Simulation summary

crystal	space group	case	method	total energy with respect to the C2 configuration with 50% unlike-atom pairs [meV/atom]
Ag2B2SSe3	P1	P1 order with 42% unlike pairs	HSE06	1.973